First-principles data

| compound | space group | functional | result |
|---|---|---|---|
| tetragonal Ti3MoAl2 | No. 123 | PBEsol | cell volume 94.45 Å³; number of formula units Z 1; volume per atom 15.74 Å³ |
| chalcopyrite CdSiAs2 | I-42d | r2SCAN | unit cell volume (Z = 4) 382.6 Å³ |
| rhombohedral Ba2AsBr | No. 166 | PBEsol+D3(BJ) | conventional cell volume (hexagonal axes) 421.4 Å³; number of formula units Z 3 |
| tetragonal LaYSc2O6 | No. 123 | r2SCAN | unit cell volume 130.4 Å³; number of formula units Z 1; volume per atom 13.04 Å³ |
| orthorhombic PbZn3SeTe3 | No. 25 | PBEsol | unit cell volume (Z = 1) 242.3 Å³ |
| orthorhombic ordered Si0.5Sn0.5 | No. 53 | vdW-DF-cx | unit cell volume 212.0 Å³; number of atoms in the cell 8; volume per atom 26.49 Å³ |
| NaN3 | R-3m | r²SCAN+rVV10 | cell volume (hexagonal axes, 12 atoms) 167.6 Å³ |
| CuAlSeTe | Cc | PET-OMat-S (machine-learned potential) | volume of the unit cell 399.1 Å³; number of formula units Z 4 |
| monoclinic Sr2CeTaO6 | No. 14 | r²SCAN+U | volume of the conventional unit cell (20 atoms) 297.6 Å³; volume per atom 14.88 Å³ |
| monoclinic C19H14Cl2O3 | No. 4 | r²SCAN+rVV10 | unit cell volume (Z = 2) 796.5 Å³ |
| orthorhombic WRuP | No. 62 | r2SCAN | volume of the conventional unit cell 161.2 Å³; number of formula units Z 4 |
| monoclinic ZnCd3SSeTe2 | No. 8 | r2SCAN | conventional cell volume 468.2 Å³; number of atoms in the cell 16 |
| rhombohedral BaCN2 (barium cyanamide) | No. 167 | r2SCAN | volume of the unit cell (hexagonal axes) 1442 Å³; number of atoms in the cell 72 |
| Te2Se | R3m | rev-vdW-DF2 | unit cell volume (hexagonal axes, 9 atoms) 275.7 Å³ |
| cubic RhAsSe | No. 198 | PBEsol | conventional cell volume 207.8 Å³; number of formula units Z 4; volume per atom 17.32 Å³ |
| tetragonal FePtNi6 | No. 123 | PBEsol | unit cell volume (Z = 1) 89.12 Å³; volume per atom 11.14 Å³ |